Q: What does r2SCAN+U give for triclinic CrVMo2O6 (No. 1)?
A: The magnetic moment is 2.0 μB/formula unit.

Q: What does DFT-r2SCAN give for monoclinic Ba<sub>2</sub>Cu<sub>5</sub>Si<sub>2</sub> (C2/m, monoclinic)?
A: The total magnetic moment per formula unit is 0.00 μB.

Task: estimate the r2SCAN+D4 result for triclinic SiB<sub>2</sub>C<sub>4</sub>SOClF<sub>27</sub> (P1, triclinic).
Answer: net moment 0.00 μB/formula unit

Task: estimate the rVV10 result for Sr2Fe2O5 (P4/mmm) (remark: other calculations of this phase find no net moment).
Answer: total magnetization 6.98 μB per formula unit

Task: estimate the r2SCAN+rVV10 result for trigonal Zr<sub>3</sub>Ti<sub>3</sub>W<sub>4</sub>Se<sub>17</sub>S<sub>3</sub> (P3, trigonal).
Answer: magnetic moment per formula unit 0.00 μB

Task: estimate the DFT-r2SCAN result for tetragonal Ba<sub>2</sub>FeO<sub>2</sub>F<sub>2</sub> (I4/mmm, tetragonal) (remark: another spin order may be lower).
Answer: net magnetic moment 3.90 μB per formula unit

Task: estimate the DFT-r2SCAN result for monoclinic Bi<sub>2</sub>WO<sub>6</sub> (C2/m, monoclinic).
Answer: total spin moment 0.00 μB/formula unit

Q: What does r2SCAN+U give for orthorhombic ZnNiGeO<sub>4</sub> (Imma, orthorhombic)?
A: The total spin moment per formula unit is 0.00 μB.